DFT results

Crystal & Space group & System & Functional & Result \\
\hline
Ta2Ag9Ni & P4/mmm & - & PBEsol+DMFT & γ 51.00 mJ/(mol K²) \\
tetragonal Mn3W5 & No. 139 & lattice parameters set to Fe5Mn3 values & PBEsol+DMFT & γ 16.248 mJ/(mol K²) \\
RbNdP4O12 & C2/c & - & DFT (r2SCAN) & phonon contribution to the entropy (T = 50 K) 34 J/(mol K); phonon contribution to the entropy (T = 100 K) 101 J/(mol K); phonon contribution to the entropy (T = 200 K) 225 J/(mol K); phonon contribution to the entropy (T = 298 K) 328 J/(mol K); phonon contribution to the entropy (T = 600 K) 565 J/(mol K); phonon contribution to the entropy (T = 1000 K) 772 J/(mol K) \\
monoclinic CuAg4Co3 & No. 10 & (001) in-plane biaxial strain of +1.5% & PBEsol+DMFT & γ 164.56 mJ/(mol K²) \\
tetragonal SnTe3 & No. 123 & - & r²SCAN+rVV10 & energy above the convex hull 60 meV/atom; atomisation energy per atom 2.83 eV atom⁻¹; density of states at the Fermi energy 0.44 per eV per atom; γ_band 4.16 mJ/(mol K²); volumetric mass density 6.55 g/cc; ΔHf (incl. SOC) -0.079 eV atom⁻¹ \\
ScFeSi & Pnma & - & DFT (r2SCAN) & heat capacity at 50 K and constant volume 9.0 J/(mol K); heat capacity at 100 K and constant volume 33.0 J/(mol K); heat capacity at 200 K and constant volume 57.9 J/(mol K); heat capacity at 298 K and constant volume 66.3 J/(mol K); heat capacity at 600 K and constant volume 72.6 J/(mol K); heat capacity at 1000 K and constant volume 74.1 J/(mol K) \\
tetragonal Co3ZrSc2 & No. 123 & - & PBEsol+DMFT & γ 22.518 mJ/(mol K²) \\
Mg2RhAl3 & R-3m & at 10 GPa & PBEsol+DMFT & γ 4.056 mJ/(mol K²) \\
tetragonal MgCu2SiS4 & No. 121 & - & DFT (r2SCAN) & lowest zone-centre optic mode frequency (negative when imaginary) 91.95 1/cm; αV/3 (300 K) 7.850 10⁻⁶/K; mode-averaged Grüneisen parameter at room temperature 1.007; isobaric heat capacity at room temperature 174.72 J/(mol K); entropy at 298.15 K 218.08 J/(mol K) \\
orthorhombic AlInSr2O5 & No. 36 & - & DFT (r2SCAN) & heat capacity at 50 K and constant volume 30.6 J/(mol K); heat capacity at 100 K and constant volume 78.3 J/(mol K); heat capacity at 200 K and constant volume 145.8 J/(mol K); heat capacity at 298 K and constant volume 178.2 J/(mol K); heat capacity at 600 K and constant volume 210.6 J/(mol K); heat capacity at 1000 K and constant volume 219.6 J/(mol K) \\
monoclinic GaIr2 & No. 12 & - & DFT (r2SCAN) & energy above the convex hull 47 meV/atom; atomisation energy per atom 5.94 eV atom⁻¹; density of states at the Fermi energy 0.55 per eV per atom; γ_band 3.87 mJ/(mol K²); volumetric mass density 17.68 g/cc; ΔHf (incl. SOC) -0.233 eV atom⁻¹ \\
monoclinic PdHf2Ge2 & No. 12 & - & DFT (r2SCAN) & energy above the convex hull 69 meV/atom; atomisation energy per atom 5.64 eV atom⁻¹; density of states at the Fermi energy 0.44 per eV per atom; γ_band 5.15 mJ/(mol K²); volumetric mass density 11.56 g/cc; ΔHf (incl. SOC) -0.721 eV atom⁻¹ \\
triclinic Ti2NpLi3S6 & No. 2 & - & DFT (r2SCAN) & energy above the convex hull 43 meV/atom; atomisation energy per atom 4.70 eV atom⁻¹; density of states at the Fermi energy 0.07 per eV per atom; γ_band 1.8 mJ/(mol K²); volumetric mass density 4.20 g/cc; ΔHf (incl. SOC) -1.679 eV atom⁻¹ \\
Ni2Sn3 & P63/mmc & - & DFT-PBEsol & lowest zone-centre optic mode frequency (negative when imaginary) 65.43 1/cm; αV/3 (300 K) 13.06 10⁻⁶/K; mode-averaged Grüneisen parameter at room temperature 1.955; isobaric heat capacity at room temperature 123.40 J/(mol K); entropy at 298.15 K 186.65 J/(mol K) \\
LaNiGe3 & I4mm & - & DFT (r2SCAN) & energy above the convex hull 12 meV/atom; atomisation energy per atom 4.68 eV atom⁻¹; density of states at the Fermi energy 0.22 per eV per atom; γ_band 2.60 mJ/(mol K²); volumetric mass density 7.34 g/cc \\
cubic Cd2Fe3B & No. 213 & - & r²SCAN, harmonic, at constant volume & lattice specific heat at 298 K in the harmonic approximation (r2SCAN) 135.6 J/(mol K) \\
Hf3ZrN3 & I-43m & - & DFT (r2SCAN) & energy above the convex hull 68 meV/atom; atomisation energy per atom 7.24 eV atom⁻¹; density of states at the Fermi energy 0.45 per eV per atom; γ_band 7.42 mJ/(mol K²); volumetric mass density 11.86 g/cc; ΔHf (incl. SOC) -1.642 eV atom⁻¹ \\
tetragonal RhCr8 & No. 139 & - & DFT (r2SCAN) & energy above the convex hull 54 meV/atom; atomisation energy per atom 3.68 eV atom⁻¹; density of states at the Fermi energy 0.64 per eV per atom; γ_band 13.59 mJ/(mol K²); volumetric mass density 7.25 g/cc \\
tetragonal Cr5Ge3 & No. 140 & - & DFT (r2SCAN) & energy above the convex hull 0.0 meV/atom; atomisation energy per atom 3.65 eV atom⁻¹; density of states at the Fermi energy 0.62 per eV per atom; γ_band 11.68 mJ/(mol K²); volumetric mass density 6.74 g/cc \\
orthorhombic AlGaNbTi & No. 47 & (100) in-plane biaxial strain of -2% & PBEsol+DMFT & γ 5.928 mJ/(mol K²) \\
hexagonal LaAu3(CN)6·3H2O & No. 193 & - & r²SCAN+rVV10 & heat capacity at 50 K and constant volume 120 J/(mol K); heat capacity at 100 K and constant volume 217 J/(mol K); heat capacity at 200 K and constant volume 352 J/(mol K); heat capacity at 298 K and constant volume 418 J/(mol K); heat capacity at 600 K and constant volume 492 J/(mol K); heat capacity at 1000 K and constant volume 538 J/(mol K) \\
IrAg2Ga8 & C2/m & - & DFT (r2SCAN) & energy above the convex hull 64 meV/atom; atomisation energy per atom 3.33 eV atom⁻¹; density of states at the Fermi energy 0.24 per eV per atom; γ_band 6.2 mJ/(mol K²); volumetric mass density 8.23 g/cc; ΔHf (incl. SOC) -0.097 eV atom⁻¹ \\
rhombohedral PtNiO3 & No. 148 & - & r²SCAN+U & phonon contribution to the entropy (T = 50 K) 4.0 J/(mol K); phonon contribution to the entropy (T = 100 K) 18.5 J/(mol K); phonon contribution to the entropy (T = 200 K) 53.5 J/(mol K); phonon contribution to the entropy (T = 298 K) 86.0 J/(mol K); phonon contribution to the entropy (T = 600 K) 159.0 J/(mol K); phonon contribution to the entropy (T = 1000 K) 219.5 J/(mol K) \\
orthorhombic AgCuPd14 & No. 38 & - & DFT (r2SCAN) & energy above the convex hull 24 meV/atom; atomisation energy per atom 4.01 eV atom⁻¹; density of states at the Fermi energy 1.07 per eV per atom; γ_band 40.2 mJ/(mol K²); volumetric mass density 11.55 g/cc \\